Calculated properties

At the PET-OMat-S+D3(BJ) (machine-learned potential) level, SbSc3Se6 (space group P21/m) shows a B$_0$ of 59 GPa.